C15 NbCo2; HSE12s; unit cell volume (Z = 8) 297.2 Å³; volume per atom 12.38 Å³
rhombohedral Rb4ZnPAs [R3m]; PBEsol; volume of the unit cell (hexagonal axes) 806.2 Å³; number of formula units Z 3; volume per atom 38.39 Å³
tetragonal Ti3Fe2Al [P4/mmm]; PET-OMat-S (machine-learned potential); cell volume 84.12 Å³; number of atoms in the cell 6; volume per atom 14.02 Å³
tetragonal ordered Na0.5Li0.5GaTe2 [I-4]; PET-MAD-S 1.6 (machine-learned potential); conventional cell volume (16 atoms) 516.0 Å³
hexagonal Lu(OH)3 [P6322]; r2SCAN+D4; cell volume V (Z = 2) 142.5 Å³
orthorhombic Hg3In4S [Cmmm]; r2SCAN+rVV10; volume of the conventional unit cell 401.1 Å³; number of atoms in the cell 16
cubic PdCu7 [Fm-3m]; PET-OMat-S (machine-learned potential); volume of the conventional unit cell (32 atoms) 394.8 Å³
orthorhombic CdZn3SeTe3 [Amm2]; PBEsol; volume of the conventional unit cell 447.8 Å³; number of formula units Z 2